MgTaMoO6 (P42nm), at 300 K
functional: r2SCAN+U
lattice thermal conductivity κL of an individual 100 nm crystallite along the a axis: 2.9 W m-1 K-1
intragrain lattice thermal conductivity along b for a grain size of 100 nm: 2.9 W m-1 K-1
κL ∥ c (within one 100 nm grain): 2.2 W m-1 K-1

sodium lanthanum titanate (R3)
functional: r2SCAN
effective mass of holes in the a–b plane: 2.4 m_e
m*h,∥c: 3.2 m_e

Ca2Co3Pt (R-3m)
functional: r2SCAN
density of states N(E) averaged over approximately EF ± 0.2 eV: 0.666 states/eV per atom
spin polarization ratio near the Fermi energy: -55.63 %
largest single-site spin moment (m_max): 1.786 μB

AgAlTe0.75S1.25 (I-42d), random alloy
functional: r2SCAN+rVV10
mixing energy: 38.4 meV atom⁻¹
symmetric Margules parameter W: 0.328 eV per shared site
volumetric mass density: 4.67 g/cm3
volume in excess of the Vegard's law prediction: -0.4 %

half-Heusler YPtSb(110) grown on rock-salt NaI(110), fit 3
functional: r2SCAN+rVV10
work of separation W_sep: 1.02 J/m^2
shortest nearest-neighbour distance across the interface: 3.06 Å
interface dipole: 0.931 eV

BaNaN (I4mm)
functional: SevenNet-l3i5 (machine-learned potential)
lowest Γ-point phonon frequency excluding acoustic modes (imaginary reported as negative): -99.55 cm-1

Sc2Al (P63/mmc)
functional: r2SCAN
average vibrational frequency of the scandium atoms: 172 cm-1
average vibrational frequency of the aluminum atoms: 230 cm-1

Mg6Ge2Si (Immm), electron transport
functional: HSE06 with spin–orbit coupling
peak thermoelectric power factor per relaxation time at 300 K for a thermopower magnitude of 100 μV/K or more: 6.9 ×10¹⁰ W/(m K² s)
peak thermoelectric power factor per relaxation time at 600 K for a thermopower magnitude of 100 μV/K or more: 27 ×10¹⁰ W/(m K² s)
peak thermoelectric power factor per relaxation time at 900 K for a thermopower magnitude of 100 μV/K or more: 69 ×10¹⁰ W/(m K² s)

a-Nb0.66Ti0.21Ta0.13O2.395
functional: r2SCAN+rVV10
remark: a learned potential made the glass
dielectric constant (electronic part): 4.52
εs: 25.3

ScHfCo2 (P4/mmm)
functional: r2SCAN with spin–orbit coupling
orbital moment μL of Hf for spins parallel to the c axis: -0.013 μB
orbital moment μL of Co for spins parallel to the c axis: 0.049 μB
m_orb(Co) for M ∥ a: 0.048 μB

Y3IrO6 (R-3), F substituting for O, 18f site at (0.04, 0.21, 0.4)
functional: r2SCAN with HSE06 band edges
ZPL energy for electron capture by the 0 charge state: 1.97 eV
classical CC-diagram barrier to nonradiative electron trapping by a defect of charge 0: 0.03 eV

pyrite-type CuS2(100) grown on orthorhombic Ag2O3(010)
functional: r2SCAN+rVV10
remark: this method failed a lab check: work of separation
work of separation W_sep: 2.18 J/m^2

SrGdCuSe3 (Pnma)
functional: r2SCAN+rVV10
CBM effective mass: 0.65 m_e

orthorhombic black phosphorus, uniaxial [100] strain of -2.25%, laterally clamped
functional: HSE06+D3(BJ)
strain energy: 6.315 meV atom⁻¹
σ_uniaxial (tensile > 0): -5.241 GPa

Y3Hg2Ga (P4/mmm)
functional: HSE12s
density of states N(E) averaged over approximately EF ± 0.2 eV: 0.563 states/eV per atom

Ag3(SeO4)F (P-43m), electron transport
functional: HSE06 with spin–orbit coupling
maximum S²σ/τ at 300 K: 2.5 ×10¹⁰ W/(m K² s)
maximum S²σ/τ at 600 K: 7.0 ×10¹⁰ W/(m K² s)
maximum S²σ/τ at 900 K: 13 ×10¹⁰ W/(m K² s)

K3NdAc2Te6 (C2/m)
functional: r2SCAN+rVV10
remark: 4f levels left out
E above hull: 5 meV atom⁻¹
volumetric mass density: 5.19 g/cm3
formation enthalpy with spin-orbit coupling: -1.706 eV atom⁻¹

tetragonal ZrO2(001)/scheelite-type ZrGeO4(001) heterointerface
functional: r2SCAN+rVV10 with HSE06 band edges
valence band discontinuity ΔEv (positive if higher in ZrO2): 0.192 eV
conduction band discontinuity ΔEc (positive if higher in ZrO2): 0.0621 eV

PbBiCu4FeS6 (Pmc21)
functional: r2SCAN
average spin moment per Fe atom including induced moments: 4.47 μB

2H-tungsten ditelluride, P = 4 GPa
functional: LDA
CBM effective mass: 0.33 m_e

CuBTe2 (I-42d)
functional: HSE06+D3
ΔEf: 0.06 eV atom⁻¹

LiBe4P3 (R-3m)
functional: r2SCAN
effective mass of holes in the a–b plane: 0.49 m_e
m*h,∥c: 1.9 m_e

K3TeF (Pm-3m)
functional: PBEsol
lowest Γ-point phonon frequency excluding acoustic modes (imaginary reported as negative): 78.70 cm-1
average lattice thermal conductivity at 300 K: 0.911 W m-1 K-1
directionally averaged lattice thermal conductivity at 300 K without isotope scattering: 0.914 W m-1 K-1

Lu3Ni5O12 (Ia-3d)
functional: r2SCAN
Weiss constant θ: -214 K

CuAlCOCl4 (P-1), -0.5% uniaxial strain along [100]
functional: r2SCAN+D4
remark: doubtful: the cell may not be fully relaxed
computed minimum direct band gap: 4.087 eV

CrRu4Al3 (P4/mmm)
functional: r2SCAN
ΔEf: -0.54 eV atom⁻¹

ordered NbW0.25Mo0.75 (P4/mmm)
functional: PBEsol
elastic constant C33: 404.4 GPa
elastic constant C44: 64.89 GPa
Poisson's ratio (Hill): 0.338
polycrystalline longitudinal elastic wave velocity vl: 5.732 km/s
polycrystalline shear wave velocity: 2.838 km/s
θD from the mean sound velocity: 373.7 K

PbPtPuO6 (P-31c)
functional: HSE06
computed band-gap energy: 2.87 eV

ZrPtGa (P-62c), pair of Ga_Pt and Pt_Ga antisite defects, charge: 0
functional: r2SCAN
formation energy of a close antisite pair: 1.19 eV

Rb2CePd3F12 (R-3m)
functional: r2SCAN
mean Bader atomic volume of rubidium: 28.0 Å3
mean Bader atomic volume of cerium: 15.6 Å3
mean Bader atomic volume of palladium: 18.4 Å3
mean Bader atomic volume of fluorine: 15.6 Å3

CsCa4As3 (P4/mmm)
functional: r2SCAN
cell volume per atom: 36.4 Å3/atom

SrCaTi2O6 (Cmcm)
functional: r2SCAN
magnitude of CQ(Ca): 3.06 MHz
highest ν_NQR(Ca): 0.634 MHz
electric field gradient Vzz at Ti: -0.96 ×10²¹ V/m²
Ti-site field-gradient asymmetry parameter: 0.43
magnitude of CQ(Ti): 5.75 MHz
highest ν_NQR(Ti): 1.21 MHz